Simulation summary

## orthorhombic MoW5 (Cmmm)
EAM (force field) results
unit cell volume (Z = 2): 190.5 Å³

## rhombohedral Pt7IrO15F (R3)
B3LYP results
unit cell volume (hexagonal axes): 736.6 Å³
number of atoms in the cell: 72

## orthorhombic Cs3RbIr2Cl2Br10 (Pmm2)
DFT-r2SCAN results
unit cell volume: 598.1 Å³
number of formula units Z: 1

## tetragonal TiRhAl5 (P4/mmm)
DFT-HSE06 results
unit cell volume: 111.4 Å³
number of formula units Z: 1
volume per atom: 15.92 Å³

## orthorhombic barium zincate (Cmcm)
r2SCAN+D3(BJ)-ATM results
unit cell volume: 245.7 Å³
number of atoms in the cell: 16

## rhombohedral ScY2P (R-3m)
TPSS results
unit cell volume (hexagonal axes): 327.9 Å³
number of atoms in the cell: 12

## wurtzite magnesium telluride (P63mc)
revPBE results
unit cell volume (Z = 2): 141.3 Å³

## monoclinic SiGeAs2O (P21)
PBE+D3 results
unit cell volume: 208.0 Å³
number of atoms in the cell: 10

## tetragonal CuNiAl4Ru4 (P4/m)
MS-PBEl results
unit cell volume: 129.2 Å³
number of formula units Z: 1

## rhombohedral Zr3N2Se2Br2 (R-3m)
r2SCAN+rVV10 results
unit cell volume (hexagonal axes, Z = 3): 566.2 Å³

## Mg2HfIn (P4/mmm)
SOGGA11 results
unit cell volume: 90.01 Å³
number of formula units Z: 1

## HgGaAlTe2SSe (P1)
SevenNet-l3i5+D3(BJ) (machine-learned potential) results
unit cell volume: 195.8 Å³
number of formula units Z: 1